First-principles data

Task: estimate the DFT (r2SCAN) result for Ca4Rh3C5 [C2/m].
Answer: total magnetic moment 0.00 μB/formula unit

Q: What does hybrid DFT (HSE06) give for C₅CrSn₄ [P3m1, no. 156] (remark: another spin order may be lower)?
A: The total magnetic moment is 2.0 μB/formula unit.

Task: estimate the HSE06+D3 result for SSn [C2/m, no. 12].
Answer: total magnetic moment 0.00 μB/formula unit

Task: estimate the DFT (LDA) result for inverse spinel Fe₂O₄Ti [Imma, no. 74].
Answer: total magnetic moment 0.6 μB/formula unit

Q: What does r²SCAN+rVV10 give for NbOScSe₃ [Pnma, no. 62]?
A: The total magnetic moment is 0.00 μB/formula unit.

Q: What does r²SCAN+rVV10 give for InNZr₂ MAX phase?
A: The total magnetic moment is 0.00 μB/formula unit.

Q: What does DFT (r2SCAN) give for La3AgNiO6 [R-3c]?
A: The total magnetic moment is 0.00 μB/formula unit.

Task: estimate the AM05 result for FeMnS₃ [P2₁/m, no. 11] (remark: other calculations of this phase find no net moment).
Answer: total magnetic moment 3.39 μB/formula unit

Q: What does optB86b-vdW give for SbSI [P3m1]?
A: The total magnetic moment is 0.00 μB/formula unit.

Q: What does PBE+U give for Mn3Cu3O8 [R-3m]?
A: The total magnetic moment is 10.86 μB/formula unit.

Q: What does r²SCAN+rVV10 give for La4O4Se3 [Amm2]?
A: The total magnetic moment is 0.00 μB/formula unit.

Q: What does DFT (r2SCAN) give for AgInMnTe₂ [I-4m2, no. 119]?
A: The total magnetic moment is 0.00 μB/formula unit.

Q: What does hybrid DFT (HSE06) give for Al₂GaN₃ [Cmc2₁, no. 36]?
A: The total magnetic moment is 0.00 μB/formula unit.

Q: What does PBEsol+SOC give for CoFeGaRu [P4/nmm, no. 129] (remark: another spin order may be lower)?
A: The total magnetic moment is 4.12 μB/formula unit.

Task: estimate the DFT (r2SCAN) result for N₂Nb₅Zr₃ [P4/nmm, no. 129].
Answer: total magnetic moment 0.00 μB/formula unit

Q: What does hybrid DFT (HSE06) give for Ba₉Dy₄Ga₂O₁₈ [Fmmm, no. 69] (remark: 4f moments left out)?
A: The total magnetic moment is 0.00 μB/formula unit.

Q: What does DFT-PBEsol give for tetrataenite (FeNi)?
A: The total magnetic moment is 3.19 μB/formula unit.

Q: What does DFT (r2SCAN) give for Au3InPb [P21/c]?
A: The total magnetic moment is 0.00 μB/formula unit.

Task: estimate the DFT (r2SCAN) result for AgIr₂O₆Sc [C2/m, no. 12].
Answer: total magnetic moment 0.00 μB/formula unit

Q: What does DFT (r2SCAN) give for CuKScTe₃ [Cmcm, no. 63]?
A: The total magnetic moment is 0.00 μB/formula unit.

Task: estimate the r²SCAN+rVV10 result for HfS₆Ti [P-1, no. 2].
Answer: total magnetic moment 0.00 μB/formula unit

Task: estimate the B3LYP result for Ru₂Si₂U [I4/mmm, no. 139].
Answer: total magnetic moment 2.68 μB/formula unit

Task: estimate the DFT (r2SCAN) result for CuF₈Ni₂Sr [Cmmm, no. 65] (remark: doubtful: two programs disagree under PBEsol; other calculations of this phase find no net moment).
Answer: total magnetic moment 5.00 μB/formula unit

Task: estimate the DFT (r2SCAN) result for MoNa₂O₄ [Pc, no. 7].
Answer: total magnetic moment 0.00 μB/formula unit

Q: What does DFT (r2SCAN) give for BaN₄WZr [R-3, no. 148]?
A: The total magnetic moment is 0.00 μB/formula unit.

Q: What does DFT (r2SCAN) give for MoRe2Se4 [P-1]?
A: The total magnetic moment is 0.00 μB/formula unit.

Q: What does r²SCAN+rVV10 give for AlCuMg₂Te₄ [I-42m, no. 121]?
A: The total magnetic moment is 0.00 μB/formula unit.

Task: estimate the vdW-DF2 result for Ge₃V₅ [I4/mcm, no. 140].
Answer: total magnetic moment 0.00 μB/formula unit

Task: estimate the r²SCAN+rVV10 result for Ag₂CdS₄Ti [I-4, no. 82].
Answer: total magnetic moment 0.00 μB/formula unit

Task: estimate the TASK result for Co₂Fe₃MnNi₂ [C222, no. 21] (remark: another spin order may be lower).
Answer: total magnetic moment 16.92 μB/formula unit

Task: estimate the DFT (r2SCAN) result for MoSBr [F-43m].
Answer: total magnetic moment 0.00 μB/formula unit

Task: estimate the PBE0 result for HfMgO₃ [C2/m, no. 12].
Answer: total magnetic moment 0.00 μB/formula unit